Calculated properties

compound & space group & system & functional & remark & result \\
\hline
hexagonal NbVN₂ (niobium vanadium nitride) & P6̄ & - & r2SCAN & - & atomic volume 10 Å³ per atom \\
monoclinic Ca₃Ga₂P₄ (calcium gallium phosphide) & C2/c & phosphorus on the gallium site (P_Ga) & r2SCAN with HSE06 band edges & further charges may be stable & emission linewidth at 300 K for hole capture by the -2 charge state 0.37 eV \\